Simulation summary

barium titanium oxide (BaTiO3) [Amm2, orthorhombic], V_{O}, site 4e at 0.5 0.24 0.27, in the growth that favours it most by r²SCAN with HSE06 band edges (remark: further charges may be stable; By its imaginary polar vibration the perfect crystal would distort at 0 K, and these numbers are for the undistorted form) => defect formation energy at mid-gap -2.63 eV
Li2Ba2SbAs [P-6m2], Sb on As's site, in the growth that favours it most by r²SCAN+rVV10 with HSE06 band edges => defect formation energy at mid-gap 0.22 eV